GGA-PBE predicts that the Mg-Ru compound Mg3Ru2 (space group P4_132) has a unit cell volume of 335.8 Å³, a number of formula units Z of 4 and a volume per atom of 16.79 Å³.
rVV10 gives Ti2SSe3 (space group P-1) a unit cell volume of 270.4 Å³ and a number of atoms in the cell of 12.
SevenNet-0 (machine-learned potential) gives the Mo-W-Co-Ni compound Mo2WCo5Ni4 (space group Pmm2) a unit cell volume (Z = 1) of 141.1 Å³ and a volume per atom of 11.76 Å³.
r²SCAN+rVV10 gives lithium silver lead telluride (Li3AgPb2Te4) (space group P3m1) a unit cell volume of 276.1 Å³ and a number of formula units Z of 1.